At the r²SCAN+rVV10 level, rhombohedral DyHBr2 in R3m shows an electron DOS effective mass of 4.5 m₀, a NC (300 K) of 2.4e+20 cm⁻³, an energy offset of the second conduction band from the first of 0.11 eV, a hole eff. mass of 1.3 m₀, a density-of-states mass md* for holes of 1.5 m₀ and an effective density of states in the valence band at 300 K of 4.8e+19 cm⁻³.